DFT results

We ran r2SCAN on Mn2Al2SiGe (Imma) (remark: doubtful: it includes the strain energy of another functional's geometry) and found that its energy of mixing from MnAlGe and MnAlSi in the P4/nmm structure is 12.68 meV/atom.